Simulation summary

hexagonal GST-147 (No. 164); r²SCAN+rVV10; conventional cell volume 379.9 Å³; number of formula units Z 1; volume per atom 31.66 Å³
TiSc2O5 (No. 62); DFT-r2SCAN; cell volume 306.9 Å³; number of atoms in the cell 32; volume per atom 9.590 Å³
Hf2InC (hafnium indium carbide) (No. 160); r²SCAN+SOC; unit cell volume (hexagonal axes) 210.8 Å³; number of formula units Z 3; volume per atom 17.57 Å³
BiNaTe2 (No. 123); DFT-r2SCAN; unit cell volume 127.1 Å³; number of atoms in the cell 4
CuPt2Ir (No. 47); DFT-HSE06; unit cell volume (Z = 1) 56.47 Å³; volume per atom 14.12 Å³
Gd2AsP5 (No. 12); PBE+U; cell volume (32 atoms) 635.8 Å³
TaMoS4 (P-3m1); optB88-vdW; cell volume 227.1 Å³; number of atoms in the cell 12
Zn3NbMg2 (No. 123); DFT-r2SCAN; cell volume (6 atoms) 99.23 Å³
CdScLaMg (No. 44); DFT-HSE06; cell volume V 214.9 Å³; number of atoms in the cell 8; volume per atom 26.86 Å³
Li3PS4 (lithium thiophosphate) (No. 217); r²SCAN+rVV10; cell volume (16 atoms) 280.3 Å³
IrRh (Pmmn); r²SCAN+SOC; conventional cell volume (Z = 2) 55.87 Å³; volume per atom 13.97 Å³
IrLaSbO (No. 129); r²SCAN+D3(BJ)-ATM; cell volume V 158.7 Å³; number of formula units Z 2